Calculated properties

| compound | symmetry | theory | result |
|---|---|---|---|
| Fe2TaIn | Fm-3m | DFT-r2SCAN | elastic constant (C11) 238 GPa; elastic constant (C12) 110 GPa; elastic constant (C44) 112 GPa |
| BiMn₃(BO₃)₄ | C2, #5 | r2SCAN+U | elastic constant (C44) 33.5 GPa; elastic constant (C55) 60.4 GPa; elastic constant (C66) 79.3 GPa; elastic constant (C15) -16.8 GPa; elastic constant (C25) -18.3 GPa; elastic constant (C35) -19.2 GPa |
| Ti₂WPd | P4/mmm, #123 | DFT-r2SCAN | interband ε2 (0.5 eV) 60; interband ε2 (0.75 eV) 53; interband ε2 (1 eV) 36; interband ε2 (1.25 eV) 33; interband ε2 (1.5 eV) 31; interband ε2 (2 eV) 31 |
| Y₆IrZn₅ | Cmmm, #65 | DFT-r2SCAN | electrons per atom (filled shells, Y 4d) 2.4; band centre from the Fermi level (filled shells, Y 4d) -1.96 eV; electrons per atom (filled shells, Ir 5d) 8.1; band centre from the Fermi level (filled shells, Ir 5d) -2.63 eV; electrons per atom (filled shells, Zn 3d) 9.9; band centre from the Fermi level (filled shells, Zn 3d) -7.27 eV |